Calculations on Cd$_2$BaK$_2$Te$_4$ (space group C2/m) with PBEsol+D3(BJ) yield a theoretical smallest direct gap of 1.345 eV.
Calculations on boron subarsenide (B$_6$As) with DFT-r2SCAN yield a highest polar longitudinal frequency of 984 cm-1.